Simulation summary

monoclinic HfO2 (space group P21/c), vacancy of Hf next to interstitial Li; HSE06 (remark: the host may rearrange around v_Hf–Li_i(0); the host may rearrange around v_Hf(0)); complex binding energy (neutral defects, isolated defects minus complex) 5.99 eV